trigonal Tl<sub>4</sub>Bi (#164) was studied in BEEF-vdW, where its unit cell volume equals 167.2 Å³ and its number of atoms in the cell equals 5.

orthorhombic SnSiO<sub>4</sub> (#30) was studied in rMS-RPBEl, where its volume of the conventional unit cell equals 121.0 Å³, its number of formula units Z equals 2 and its volume per atom equals 10.08 Å³.

Within r²SCAN, tetragonal NiAgZn<sub>5</sub> (#123) is found to have a volume of the unit cell of 102.9 Å³ and a number of formula units Z of 1.

tetragonal Rb<sub>2</sub>VBr<sub>4</sub>F<sub>2</sub> (#139) was studied in r2SCAN+U+rVV10, where its conventional cell volume (Z = 2) equals 506.7 Å³.

Within AM05, trigonal BaSrZn<sub>2</sub>Ge<sub>2</sub> (#164) is found to have a conventional cell volume of 152.6 Å³, a number of formula units Z of 1 and a volume per atom of 25.44 Å³.

orthorhombic ScSbS<sub>3</sub> (#62) was studied in r²SCAN, where its volume of the conventional unit cell equals 473.8 Å³ and its number of atoms in the cell equals 20.

Within PBE, HfMoN2 (P-6m2) is found to have a cell volume V of 44.16 Å³ and a number of atoms in the cell of 4.

Within r²SCAN, monoclinic Ca<sub>3</sub>ZnGe<sub>3</sub> (#12) is found to have a volume of the unit cell of 639.5 Å³, a number of atoms in the cell of 28 and a volume per atom of 22.84 Å³.

hexagonal NaSnP (#186) was studied in r²SCAN, where its cell volume V equals 153.3 Å³ and its number of formula units Z equals 2.

Within HSE06, triclinic Cs<sub>2</sub>CaSnO<sub>4</sub> (#1) is found to have a volume of the conventional unit cell (Z = 3) of 421.5 Å³ and a volume per atom of 17.56 Å³.

Within PBE, monoclinic La<sub>2</sub>Y<sub>2</sub>N<sub>2</sub>S<sub>3</sub> (#12) is found to have a unit-cell volume of 421.0 Å³ and a number of atoms in the cell of 18.

Within SevenNet-0+D3(BJ) (machine-learned potential), trigonal Ga<sub>2</sub>AlN<sub>3</sub> (#156) is found to have a unit cell volume of 66.84 Å³, a number of formula units Z of 1 and a volume per atom of 11.14 Å³.

Within CHGNet 0.3.0 (machine-learned potential), monoclinic TiGe<sub>2</sub>O<sub>6</sub> (#5) is found to have a unit-cell volume (18 atoms) of 290.9 Å³.

Ba2SiTe4 (P21/m) was studied in r2SCAN+rVV10, where its volume of the conventional unit cell equals 519.1 Å³ and its number of formula units Z equals 2.

trigonal Sn<sub>3</sub>Se<sub>2</sub>Te<sub>4</sub> (#164) was studied in rVV10, where its conventional cell volume (Z = 1) equals 273.8 Å³.

monoclinic Ni<sub>2</sub>BC (#11) was studied in PBEsol, where its volume of the conventional unit cell (8 atoms) equals 63.47 Å³.